## Mg2Cd2Se3S [Cm]
GGA-PBEsol results
unit cell volume: 419.7 Å³
number of atoms in the cell: 16

## C12H10CdN6O3 [P-1]
r2SCAN+rVV10 results
unit cell volume (Z = 2): 637.4 Å³

## rhombohedral Rb4ZnSb2 [R-3m]
PET-MAD-S 1.6 (machine-learned potential) results
unit cell volume (hexagonal axes): 998.4 Å³
number of formula units Z: 3
volume per atom: 47.54 Å³

## monoclinic Hf2Nb5N7 [C2/m]
r²SCAN results
unit cell volume: 308.7 Å³
number of atoms in the cell: 28

## triclinic Cd4ZnSe2S3 [P1]
r²SCAN results
unit cell volume (10 atoms): 254.1 Å³
volume per atom: 25.41 Å³

## tetragonal BeCdSe2 [I-42d]
LDA results
unit cell volume: 335.9 Å³
number of atoms in the cell: 16

## rhombohedral perovskite lanthanum gallate
GGA-PBEsol results
unit cell volume (hexagonal axes, Z = 6): 351.1 Å³

## orthorhombic EuPdSn [Pnma]
PBE+U results
unit cell volume: 296.6 Å³
number of atoms in the cell: 12